Simulation summary

Compound  Space group  Method  Hydrostatic bulk modulus [GPa]  experiment
NH4GaF4 (ammonium tetrafluorogallate)  I4/mcm, #140  r2SCAN+rVV10  54.5  -
TlAgS  Pnma, #62  DFT-r2SCAN  29.2  -
InGeTe3  R-3, #148  r2SCAN+rVV10  22.6  -
W2NiPt8  C2/m, #12  DFT-r2SCAN  264  -
AgSn2TeS3  R-3m  r2SCAN+rVV10  43.4  -
hexagonal nickel monotelluride  -  DFT-r2SCAN  55.3  bulk modulus = 103 GPa
Sc3Ir2In4  P-6, #174  DFT-r2SCAN  92.0  -
AuInS2  R-3m, #166  DFT-r2SCAN  58.8  -
InHfTaO6  P-31c, #163  DFT-r2SCAN  169  -
Ba2Ga  I4/mmm, #139  r2SCAN+rVV10  14.1  -
CeRh2Sn2  P4/nmm, #129  DFT-r2SCAN  118  -
luzonite-type InGa3P4  -  DFT-r2SCAN  81.7  -